Compound & Symmetry & System & Theory & Remark & Result \\
\hline
KCoScBr6 & C2 & - & r2SCAN+U+rVV10 & - & mean atomic volume 31.1 Å^3/atom \\
Rb3YTeO6 & R-3c & - & PBEsol & - & bulk modulus K 48 GPa \\
Sr3Zn4 & Immm & - & r²SCAN & - & imaginary part of the interband dielectric function at 0.5 eV 75; imaginary part of the interband dielectric function at 0.75 eV 41; imaginary part of the interband dielectric function at 1 eV 26; imaginary part of the interband dielectric function at 1.25 eV 19; imaginary part of the interband dielectric function at 1.5 eV 17; imaginary part of the interband dielectric function at 2 eV 7.5 \\
RuAl5 & P-3m1 & - & r²SCAN & - & bulk modulus K 113 GPa \\
NiCu$_{5}$Pt$_{2}$ & I4/mmm & +2% biaxial strain parallel to (100), zero out-of-plane strain & PBEsol & without LO-TO splitting & highest Γ-point phonon frequency 242 cm⁻¹ \\
TiCrTe$_{4}$ & P2/m & - & r2SCAN+rVV10 & - & stiffness matrix element C$_{46}$ 0.1 GPa \\
MgSrBaSe$_{3}$ & Pnma & 300 K & r2SCAN+rVV10 & - & cubic force at classical thermal amplitudes (% of harmonic) 19; % of heat-carrying phonon scattering from 4ph processes 11; percent of lattice heat conduction due to interband phonon tunneling 10 \\
InRbS$_{2}$ & C2/c & - & vdW-DF3-opt2 & - & formation energy per atom -1.01 eV/atom \\